First-principles data

[r²SCAN] PtCu2Au (space group P4/mmm): average Bader volume of Pt = 17.7 Å3, average Bader volume of Cu = 10.4 Å3, average Bader volume of Au = 17.2 Å3
[r²SCAN] LaCuAsO (space group P4/nmm): average Bader volume of La = 19.6 Å3, average Bader volume of Cu = 13.9 Å3, average Bader volume of As = 25.2 Å3, average Bader volume of O = 13.3 Å3
[r²SCAN] Co5Pt (space group P-62m): average Bader volume of Co = 10.5 Å3, average Bader volume of Pt = 16.8 Å3
[r²SCAN+rVV10] Rb2GdYTe4 (space group P-3m1): average Bader volume of Rb = 29.5 Å3, average Bader volume of Gd = 19.0 Å3, average Bader volume of Y = 16.7 Å3, average Bader volume of Te = 49.9 Å3
[r²SCAN+rVV10] C14H10Cl4 (space group P21): average Bader volume of C = 10.3 Å3, average Bader volume of H = 6.3 Å3, average Bader volume of Cl = 29.1 Å3
[r²SCAN+rVV10] KGeSe3 (space group P-1): average Bader volume of K = 22.5 Å3, average Bader volume of Ge = 15.3 Å3, average Bader volume of Se = 35.6 Å3
[r²SCAN] SrLaMg2Co (space group P4/mmm): average Bader volume of Sr = 25.6 Å3, average Bader volume of La = 29.8 Å3, average Bader volume of Mg = 19.4 Å3, average Bader volume of Co = 47.4 Å3
[r²SCAN+rVV10] BaSrCa2Cl8 (space group P2/m): average Bader volume of Ba = 27.1 Å3, average Bader volume of Sr = 18.8 Å3, average Bader volume of Ca = 13.6 Å3, average Bader volume of Cl = 36.1 Å3
[r²SCAN] Ba2Pt3CuSi4 (space group P-4m2): average Bader volume of Ba = 22.7 Å3, average Bader volume of Pt = 24.7 Å3, average Bader volume of Cu = 15.1 Å3, average Bader volume of Si = 15.2 Å3
[r²SCAN] Sc6Au5In (space group Immm): average Bader volume of Sc = 11.3 Å3, average Bader volume of Au = 28.8 Å3, average Bader volume of In = 26.0 Å3
[r²SCAN+rVV10] K2AgLaCl6 (space group P21/c): average Bader volume of K = 21.2 Å3, average Bader volume of Ag = 19.5 Å3, average Bader volume of La = 20.6 Å3, average Bader volume of Cl = 33.7 Å3
[r²SCAN] Pd12AuSn3 (space group P4/mmm): average Bader volume of Pd = 15.9 Å3, average Bader volume of Au = 17.7 Å3, average Bader volume of Sn = 15.4 Å3